{"formula": "PmAgCs2I6", "sg": "P-3m1", "xc": "r2SCAN+rVV10", "nearest neighbours (Ag–I) [Å]": 3.05, "nearest neighbours (Pm–I) [Å]": 3.08, "nearest neighbours (Cs–I) [Å]": 4.19}
{"formula": "SnZnSb2", "sg": "P3m1", "xc": "r2SCAN+rVV10", "volume [Å³/atom]": 31.0}
{"formula": "MoTlCs2Br6", "sg": "Fm-3m", "xc": "r2SCAN+U+rVV10", "energy above hull [meV/atom]": 27, "density [g/cm³]": 4.71, "formation energy with spin-orbit coupling [eV/atom]": -1.377}
{"formula": "AlCdCsTe3", "sg": "C2221", "xc": "r2SCAN+rVV10", "density [g/cm³]": 4.80, "energy above competing phases [meV/atom]": 66, "cohesive energy [eV/atom]": 3.00}
{"formula": "LiAl3GeSb2", "sg": "Imm2", "case": "carriers: holes", "xc": "full matrix elements in PBEsol, on HSE06's bands", "hole mobility from full matrix elements [cm²/(V s)]": 890}
{"formula": "Zr4Hf2KAs3Te6", "sg": "C2/m", "xc": "DFT-r2SCAN", "density [g/cm³]": 6.00, "energy above competing phases [meV/atom]": -22, "cohesive energy [eV/atom]": 4.87, "states at Fermi level [per eV per atom]": 0.38}
{"formula": "Sn2CsBr5", "sg": "I4/mcm", "case": "hole-type charge carriers", "xc": "HSE06 + SOC", "highest power factor over relaxation time (300 K) [×10¹⁰ W/(m K² s)]": 13, "highest power factor over relaxation time (600 K) [×10¹⁰ W/(m K² s)]": 19, "highest power factor over relaxation time (900 K) [×10¹⁰ W/(m K² s)]": 20}
{"formula": "ZrNiF6", "sg": "R-3", "xc": "r2SCAN+U", "mean phonon frequency (Ni) [cm-1]": 237, "mean phonon frequency (Zr) [cm-1]": 244, "mean phonon frequency (F) [cm-1]": 290}
{"formula": "ordered Hf0.5Zr0.5TiAs", "sg": "I4mm", "xc": "DFT-PBEsol", "density of states within about 0.2 eV of the Fermi level [states/eV per atom]": 0.502, "shear modulus (Hill average) [GPa]": 78.16, "Young's modulus (Hill average) [GPa]": 200.1, "elastic constant C11 [GPa]": 220.1, "elastic constant C12 [GPa]": 133.5, "elastic constant C13 [GPa]": 93.66}
{"formula": "In2Ba3O5Te", "sg": "P4/mmm", "xc": "r2SCAN + SOC", "remark": "The undoped crystal's own electrons and holes change the coefficient by 10 μV/K or more up to 10¹⁹ per cm³ at 300 K, up to 10²⁰ at 600 K and up to 10²⁰ at 900 K, and the second set's often at heavier doping and lower temperature too. Those values, of which some even have their sign reversed, hang on the gap, and on giving electrons and holes the same relaxation time. r2SCAN usually makes a gap too narrow. HSE06 gives these bands a gap of 0.42 eV", "undoped conductivity over relaxation time (a, 300 K) [×10¹⁸ per Ω m s]": 0.69, "undoped conductivity over relaxation time (a, 600 K) [×10¹⁸ per Ω m s]": 2.1, "undoped conductivity over relaxation time (a, 900 K) [×10¹⁸ per Ω m s]": 4.2, "undoped conductivity over relaxation time (c, 300 K) [×10¹⁸ per Ω m s]": 0.55, "undoped conductivity over relaxation time (c, 600 K) [×10¹⁸ per Ω m s]": 1.8, "undoped conductivity over relaxation time (c, 900 K) [×10¹⁸ per Ω m s]": 3.6}
{"formula": "Cd3Be2SSe4", "sg": "Imm2", "xc": "GLLB-SC", "calculated band gap [eV]": 2.50}
{"formula": "Ca4MgAg", "sg": "P4/mmm", "xc": "DFT-r2SCAN", "field gradient Vzz (Mg) [×10²¹ V/m²]": 0.00, "field gradient Vzz (Ag) [×10²¹ V/m²]": -1.45, "field gradient's asymmetry (Ag)": 0.00}
{"formula": "NiZrHfAs", "sg": "P21/m", "xc": "DFT-r2SCAN", "mean Bader basin volume (Hf) [Å³]": 14.6, "mean Bader basin volume (Zr) [Å³]": 15.1, "mean Bader basin volume (Ni) [Å³]": 18.0, "mean Bader basin volume (As) [Å³]": 21.7}
{"formula": "HfW deposited on a-ZrO2", "xc": "DFT-r2SCAN", "remark": "a learned potential made the glass", "work function of the parted electrode [eV]": 3.56, "unrelaxed work of separation [J/m²]": 4.08}
{"formula": "BiIn2Au7", "sg": "Cmmm", "xc": "DFT-r2SCAN", "resistivity times mean free path along worst axis [×10⁻¹⁶ Ω m²]": 18.4}
{"formula": "antiperovskite Mn3CuN", "sg": "Pm-3m", "xc": "DFT-r2SCAN", "volume [Å³/atom]": 12.2}
{"formula": "HgPbBaO2Cl2", "sg": "Cm", "xc": "DFT-r2SCAN", "calculated smallest direct gap [eV]": 3.446}
{"formula": "Mg3Ir4Si", "sg": "I4/mmm", "xc": "DFT-r2SCAN", "elastic constant (C11) [GPa]": 348, "elastic constant (C12) [GPa]": 121, "elastic constant (C13) [GPa]": 123, "elastic constant (C33) [GPa]": 290, "elastic constant (C44) [GPa]": 107, "elastic constant (C66) [GPa]": 110}
{"formula": "Bi4Cu4W7O32Se (110)", "sg": "P1", "xc": "DFT-r2SCAN", "surface energy [J/m2]": 0.49}
{"formula": "Tl2SnAs2O6", "sg": "P-3m1", "xc": "r2SCAN+rVV10", "volume [Å³/atom]": 16.6}
{"formula": "LiNbO3-type ZnGeO3", "sg": "R3c", "case": "Sb on Ge's site, in the growth that favours it most", "xc": "r2SCAN with HSE06 band edges", "formation energy with Fermi level at valence band top (charge +1) [eV]": -2.57, "formation energy with Fermi level at valence band top (charge 0) [eV]": 1.09}
{"formula": "InZn3Ca2 (010)", "sg": "Cm", "case": "9.1 Å thick layer", "xc": "DFT-HSE06", "calculated band gap [eV]": 0.00}
{"formula": "VTaO5", "sg": "P4/n", "case": "for T = 300 K", "xc": "DFT-r2SCAN", "lattice thermal conductivity within one 100 nm grain (a) [W/(m K)]": 4.4, "lattice thermal conductivity within one 100 nm grain (b) [W/(m K)]": 4.4, "lattice thermal conductivity within one 100 nm grain (c) [W/(m K)]": 3.6}
{"formula": "InMn", "sg": "P6/mmm", "case": "-2% uniaxial deformation along [11-20]", "xc": "DFT-PBEsol", "density of states within about 0.2 eV of the Fermi level [states/eV per atom]": 1.009, "spin polarisation near the Fermi level [%]": -46.40, "largest spin moment on one atom [μB]": 2.859, "energy relative to the unstrained cell [meV/atom]": 1.569, "uniaxial stress, positive in tension [GPa]": -1.655}